First-principles data

* SrCaGe (Pnma): HSE06 calculated least direct gap 0.86 eV
* TlPbBiF6 (P3m1): r2SCAN+rVV10 volume 17.9 Å³ per atom
* PtO2 (Cmmm), no spin: r2SCAN+rVV10 density 10.05 g/cm³, cohesive energy 4.41 eV/atom, states at Fermi level 0.586 per eV per atom; vs observed: PtO2 (phase not stated): density 10200 kg/m³ (298 K)
* Ba2Ni3N2 (Cmce): r2SCAN+rVV10 formation energy -0.51 eV per atom
* SnSe (Pmn2_1): r2SCAN, averaged at 300 K mean hole mass 0.31 mₑ; vs observed: SnSe (orthorhombic, distorted NaCl, Pnma): hole mass 0.15 m_e
* LuAuAl (Pnma): r2SCAN density 11.20 g/cm³, energy above competing phases -76 meV/atom, cohesive energy 4.62 eV/atom, states at Fermi level 0.46 per eV per atom
* HgZn2S3 (P3m1): PBEsol elastic constant C13 48.62 GPa, elastic constant C33 131.7 GPa, elastic constant C44 23.14 GPa, Poisson's ratio (Hill average) 0.337, longitudinal speed of sound in a polycrystal 4.325 km/s, transverse speed of sound in a polycrystal 2.144 km/s
* Li3ScZn4 (I-42d): r2SCAN volume 15.0 Å³ per atom
* TlScTe2 (R-3m), (10-17)-oriented surface: r2SCAN+rVV10 surface energy 0.41 J/m²
* Ta3HfC4 (Pm-3m), on the lattice of Ta3TiC4: r2SCAN (remark: doubtful) density of states within about 0.2 eV of the Fermi level 0.256 states/eV per atom
* CsI (Fm-3m): HSE06 calculated least direct gap 4.99 eV; vs observed: CsI (Pm-3m): band gap 6.2 eV
* Ba2Fe2O5 (I4/mmm): r2SCAN+rVV10 density 6.02 g/cm³, cohesive energy 5.50 eV/atom